{"compound": "NaAg2Cl3", "space_group": "Immm", "method": "DFT (LDA)", "unit cell volume (Z = 2) [Å³]": 251.1, "volume per atom [Å³]": 20.92}
{"compound": "WNiP", "space_group": "P-62m", "method": "DFT (r2SCAN)", "unit cell volume [Å³]": 109.4, "number of formula units Z": 3, "volume per atom [Å³]": 12.16}
{"compound": "AlScIn2N4", "space_group": "I-4m2", "method": "DFT (r2SCAN)", "unit cell volume [Å³]": 182.2, "number of formula units Z": 2}
{"compound": "HfTe", "space_group": "P63mc", "method": "DFT (LDA)", "unit cell volume (Z = 2) [Å³]": 102.4}
{"compound": "ordered Hf0.5Zr0.25Ti0.25O2", "space_group": "Pmm2", "method": "DFT (PBEsol)", "unit cell volume [Å³]": 127.5, "number of atoms in the cell": 12}
{"compound": "LaCu3Ni2", "space_group": "Cmmm", "method": "DFT (LDA)", "unit cell volume (Z = 2) [Å³]": 169.3}
{"compound": "KNaZnTe2", "space_group": "I-4m2", "method": "DFT (r2SCAN)", "unit cell volume [Å³]": 314.7, "number of atoms in the cell": 10, "volume per atom [Å³]": 31.47}
{"compound": "InAs", "space_group": "P4_2/mnm", "method": "GFN1-xTB (tight binding)", "unit cell volume (Z = 4) [Å³]": 239.3}
{"compound": "NaPbTiOsO6", "space_group": "Cm", "method": "DFT (r2SCAN)", "unit cell volume (Z = 2) [Å³]": 235.2, "volume per atom [Å³]": 11.76}
{"compound": "BaMg7Ag5", "space_group": "Imm2", "method": "DFT (r2SCAN)", "unit cell volume [Å³]": 563.2, "number of atoms in the cell": 26}
{"compound": "Ir8Ag5Rh", "space_group": "Amm2", "method": "DFT (r2SCAN)", "unit cell volume (28 atoms) [Å³]": 428.1, "volume per atom [Å³]": 15.29}
{"compound": "SrNiP2", "space_group": "Cmcm", "method": "r2SCAN+rVV10", "unit cell volume (16 atoms) [Å³]": 383.5}
{"compound": "Hf2FePdSb2", "space_group": "I-42d", "method": "DFT (r2SCAN)", "unit cell volume [Å³]": 473.2, "number of atoms in the cell": 24}
{"compound": "Sc3Ta2N6", "space_group": "C2/m", "method": "DFT (PBEsol)", "unit cell volume (22 atoms) [Å³]": 251.2, "volume per atom [Å³]": 11.42}
{"compound": "VPd2Al", "space_group": "Fm-3m", "method": "DFT (PBEsol)", "remark": "not the ground state", "unit cell volume [Å³]": 228.5, "number of atoms in the cell": 16}
{"compound": "PtAlIn", "space_group": "P4/nmm", "method": "DFT (PBEsol)", "unit cell volume [Å³]": 115.5, "number of atoms in the cell": 6}
{"compound": "BaCu3Mn4O12", "space_group": "Im-3", "method": "PBE+U", "unit cell volume (Z = 2) [Å³]": 424.4}
{"compound": "LaScAu2Ga2", "space_group": "P-3m1", "method": "DFT (r2SCAN)", "unit cell volume [Å³]": 126.2, "number of atoms in the cell": 6}
{"compound": "Ba2MgAl7", "space_group": "P-4m2", "method": "SevenNet-0 (machine-learned potential)", "unit cell volume (Z = 1) [Å³]": 246.2}
{"compound": "Mn3FeAl4", "space_group": "P4/mmm", "method": "PET-OMat-S (machine-learned potential)", "remark": "doubtful: it relaxed to a cell whose proportions differ from the given one's by over 8%", "unit cell volume [Å³]": 103.6, "number of atoms in the cell": 8}
{"compound": "K2V2Br5F", "space_group": "P2_1", "method": "DFT (r2SCAN)", "unit cell volume [Å³]": 567.8, "number of formula units Z": 2}
{"compound": "AuScTe2", "space_group": "I-42d", "method": "SOGGA", "unit cell volume (Z = 4) [Å³]": 507.6}
{"compound": "Y2In2SeS5", "space_group": "Cm", "method": "HSE06+D3(BJ)", "unit cell volume [Å³]": 496.9, "number of formula units Z": 2}
{"compound": "Mg7Pt8Tl", "space_group": "P4/mmm", "method": "DFT (r2SCAN)", "unit cell volume (Z = 1) [Å³]": 253.1, "volume per atom [Å³]": 15.82}